{"compound": "Zr3Pt2AuAl3", "space_group": "P-62m", "method": "r2SCAN", "bulk modulus [GPa]": 157}
{"compound": "Cu2CdB2O6", "space_group": "P21/c", "method": "r2SCAN", "bulk modulus [GPa]": 91}
{"compound": "SrPd2Si2", "space_group": "I4/mmm", "method": "r2SCAN", "bulk modulus [GPa]": 100}
{"compound": "zeta-Ta4C3", "space_group": "R-3m", "method": "r2SCAN", "bulk modulus [GPa]": 303}
{"compound": "Sr3Pd3Ga", "space_group": "C2/m", "method": "r2SCAN", "bulk modulus [GPa]": 45}
{"compound": "LaAgAl", "space_group": "C2/m", "method": "r2SCAN", "bulk modulus [GPa]": 62}
{"compound": "Ag7Mg", "space_group": "Fmmm", "method": "PET-OMAD-S (machine-learned potential)", "bulk modulus [GPa]": 100}
{"compound": "Nb3SeS3", "space_group": "P6_3/m", "method": "r2SCAN+D4", "bulk modulus [GPa]": 88}
{"compound": "Pd9AuSb2", "space_group": "P4/mmm", "method": "r2SCAN", "bulk modulus [GPa]": 165}
{"compound": "C5H11KO8S", "space_group": "P2_1", "method": "r2SCAN+rVV10", "bulk modulus [GPa]": 26}
{"compound": "La4ScZn5", "space_group": "P4/mmm", "method": "r2SCAN", "bulk modulus [GPa]": 52}
{"compound": "RuCuZn", "space_group": "P4/nmm", "method": "r2SCAN", "bulk modulus [GPa]": 173}
{"compound": "CaGa2Cl8", "space_group": "C2/m", "method": "r2SCAN+rVV10", "bulk modulus [GPa]": 11}
{"compound": "Mg3Se2S", "space_group": "Cc", "method": "r2SCAN+rVV10", "bulk modulus [GPa]": 54}
{"compound": "C8H9NO5S", "space_group": "P-1", "method": "r2SCAN+rVV10", "bulk modulus [GPa]": 15}
{"compound": "YZrSi2O3N3", "space_group": "Cc", "method": "r2SCAN", "bulk modulus [GPa]": 168}